r2SCANh gives Ag$_{16}$Cd$_7$PdSi$_8$Se$_{24}$S$_8$ (Cm) a unit-cell volume of 3145 Å³ and a number of atoms in the cell of 128.
PBEsol gives TaAg$_3$Pt (Cm) a unit-cell volume of 162.8 Å³ and a number of formula units Z of 2.
r²SCAN gives FeB-type titanium monosilicide a unit-cell volume of 118.1 Å³ and a number of formula units Z of 4.
r2SCAN+rVV10 predicts that Cs$_2$ZnSnTe$_4$ (Fddd) has a unit-cell volume of 2602 Å³ and a number of atoms in the cell of 64.
r²SCAN gives TaO$_2$ (tantalum dioxide) (Pca2$_1$) a unit-cell volume of 125.8 Å³ and a number of formula units Z of 4.
r²SCAN predicts that VMoNi12Ga2 (I4/mmm) has a unit-cell volume (32 atoms) of 356.6 Å³ and a volume per atom of 11.14 Å³.
PET-OMAD-S+D3(BJ) (machine-learned potential) predicts that HfSSe (P3m1) has a unit-cell volume of 64.12 Å³ and a number of formula units Z of 1.
r²SCAN predicts that IrBiP (P2$_1$/c) has a unit-cell volume (Z = 4) of 238.7 Å³ and a volume per atom of 19.89 Å³.
MACE-MPA-0 (machine-learned potential) gives SrSnF$_6$ (R-3m) a unit-cell volume (hexagonal axes) of 352.7 Å³ and a number of atoms in the cell of 24.
r²SCAN predicts that BeFeN$_2$ (I-42d) has a unit-cell volume (16 atoms) of 141.4 Å³.
SG4 predicts that BaRhIrSn$_2$ (I-4m2) has a unit-cell volume of 232.3 Å³, a number of formula units Z of 2 and a volume per atom of 23.23 Å³.
PBEsol predicts that Y$_2$AuCu (P4/mmm) has a unit-cell volume (Z = 1) of 85.42 Å³.
r²SCAN gives Sr$_2$LuTaO$_6$ (P2$_1$/c) a unit-cell volume (Z = 2) of 275.4 Å³.
MACE-MPA-0 (machine-learned potential) predicts that InAs (indium(III) arsenide) (I4/m) has a unit-cell volume of 386.9 Å³ and a number of atoms in the cell of 16.
PBEsol predicts that MgRuAl (Pmmm) has a unit-cell volume (Z = 1) of 54.20 Å³.
SevenNet-l3i5 (machine-learned potential) predicts that SrRuIrS$_6$ (P312) has a unit-cell volume (Z = 1) of 177.6 Å³.